Simulation summary

Cl8 Cr1 Na2 Tl1 (P2/m) by r2SCAN+U+rVV10 -> m_e* along b 0.48 m_e, effective mass of electrons in the [101] direction 0.53 m_e, electron effective mass along a direction 2° from [10−1] 5.4 m_e
rutile (titanium dioxide), substitutional Ir on the Ti site (Ir_{Ti}) by r2SCAN with HSE06 band edges (remark: further charges may be stable) -> transition level ε(+3/+2) measured down from the CBM 2.82 eV, transition level ε(+2/+1) measured from the VBM 1.03 eV, transition level ε(+2/+1) measured down from the CBM 2.36 eV
Co1 Nb1 Pt1 Rh1 (Pmmm) by r2SCAN + spin-orbit coupling -> orbital moment μ_L of Nb for spins parallel to the c axis 0.004 μ_B, Co orbital moment for magnetization along the b axis 0.054 μ_B
Ag1 Cu1 Ga1 In1 Te4 (I-4) by DFT (r2SCAN) -> r2SCAN-calculated ε_inf 10.88
Cs2PbMnBr6 (P-3m1) by r2SCAN+U+rVV10 -> energy above the hull (EAH) 36 meV per atom, crystal density 4.65 g cm⁻³, energy of formation including the spin-orbit interaction -1.501 eV per atom
Au1 Ti2 (I4/mmm) by DFT-PBEsol -> lowest q = 0 optical phonon frequency ν_opt (minus sign if imaginary) 125.2 cm-1
Be1 Mg1 P4 Sn2 (I-4), substitutional Al on the Sn site (Al_{Sn}), 2b lattice site, (x, y, z) = (0, 0, 0.5), growth limit where this defect forms most easily by r2SCAN with HSE06 band edges (remark: further charges may be stable) -> ΔH_f (E_F = E_VBM + E_g/2) 0.45 eV
β-gallium oxide by DFT (r2SCAN) -> dE_g/dT due to thermal expansion at 300 K -0.20 meV/K, ΔE_g from zero-point lattice expansion -74 meV, implicit (lattice dilation) shift of E_g at 300 K from its static-lattice value -105 meV
Mg2 Sn2 Y1 Zn1 (Pmc21) by DFT (r2SCAN) -> calculated E_g (with SOC) 0.00 eV
Ba1 In1 Pd1 (C2/m) by DFT (r2SCAN) -> elastic stiffness constant C46 4.8 GPa
Ag2 Cu1 Te4 V1 (P-42m) by DFT (LDA) -> compression modulus 30 GPa
Cr4 Cu1 Ni1 Se8 (111) (F-43m), Cu termination above 4 Se and, on the other side, Cr termination above Ni by DFT (r2SCAN) -> averaged surface energy E_surf 0.85 J m-2, mean tensile surface stress τ (in-plane average) -0.1 N/m
hydrogen fluoride (HF) (Cmcm) by r2SCAN+rVV10 -> energy above the hull (EAH) 46 meV per atom, E_coh 3.24 eV per atom, crystal density 2.00 g cm⁻³ [expt.: density 1.663 g/cm³ (orthorhombic, 148 K)]
K2 Li1 Na1 S1 Se1 (Pmm2) by vdW-DF-C09 -> mean atomic volume 25 Å3/atom
Br8 Pb2 Pu1 Tl1 (P2/m) by r2SCAN+rVV10 -> energy above the hull (EAH) 72 meV per atom, E_coh 3.28 eV per atom, crystal density 5.66 g cm⁻³, energy of formation including the spin-orbit interaction -1.204 eV per atom
Al1 In1 Sr1 (C2/m) by DFT (r2SCAN) -> magnitude of e²qQ/h at the In site 65.2 MHz, In NQR frequency ν_NQR (highest line) 10.8 MHz, principal EFG component V_zz at the Al site -0.83 ×10²¹ V/m², quadrupole asymmetry parameter for aluminum 0.38, magnitude of e²qQ/h at the Al site 2.94 MHz, Al NQR frequency ν_NQR (highest line) 0.858 MHz
Br5 Cl1 Pb2 Zn1 (Cm) by PET-OMat-S (machine-learned potential) -> mean atomic volume 35 Å3/atom
LaCuO3(11-20) (R-3c) on zinc sulfide (110) (F-43m) by r2SCAN+rVV10 -> shortest film–substrate distance 1.94 Å, interface dipole barrier -0.26 eV
La1 Rh1 Zr1 (P4/nmm) by DFT (r2SCAN) -> elastic stiffness constant C11 125 GPa, elastic stiffness constant C12 70.6 GPa, elastic stiffness constant C13 68.8 GPa, elastic stiffness constant C33 121 GPa, elastic stiffness constant C44 12.9 GPa, elastic stiffness constant C66 37.0 GPa
Au1 Cl4 Cs5 (I4/mmm) by PET-OMat-S (machine-learned potential) -> lowest q = 0 optical phonon frequency ν_opt (minus sign if imaginary) 14.96 cm-1
lanthanum oxide (0001) (P-3m1) on cobalt(0001) (P63/mmc) by r2SCAN+rVV10 (remark: this method missed its lab check) -> bulk static ε_zz of the film material (z along the film normal) 24.9, bulk high-frequency dielectric constant of the film material along the film normal 4.42
Cd2PtPuO6 (C2/m) by r2SCAN+U -> Pt magnetic moment -0.33 μ_B, Pu magnetic moment 2.50 μ_B
monoclinic hafnium oxide (P21/c), interstitial Ti atom (Ti_{i}) by r2SCAN with HSE06 band edges -> transition level ε(+4/+3) measured from the VBM 2.27 eV, transition level ε(+4/+3) measured down from the CBM 3.41 eV, transition level ε(+3/+2) measured from the VBM 3.10 eV, transition level ε(+3/+2) measured down from the CBM 2.58 eV, transition level ε(0/−1) measured from the VBM 4.95 eV, transition level ε(0/−1) measured down from the CBM 0.74 eV
F6 Ir1 Rb1 Tl1 (P-31c) by DFT (r2SCAN) -> magnetization M 0.0 μ_B/atom